Calculated properties

DFT-PBEsol run on monoclinic NbZn in P21/m finished: compression modulus = 154 GPa
r2SCAN+rVV10 with HSE06 band edges run on PtCoO2(01-12) [R-3m] on SiGe(110) [F-43m] (remark: this method failed a lab check: a barrier's change between two metals on one substrate) finished: Schottky barrier to the conduction band = 0.74 eV, Schottky barrier to the valence band = 0.26 eV